Calculated properties

Q: What does r2SCAN+rVV10 give for ordered PdTe1.6Se0.4 [Cm]?
A: The energy above the ground-state hull is 5 meV atom⁻¹, the E_coh is 3.52 eV per atom, the N(E_F) is 0.43 per eV per atom, the γ_band is 3.06 mJ/(mol K²), the D_calc is 8.05 g/cm^3 and the formation energy with SOC is -0.336 eV per atom.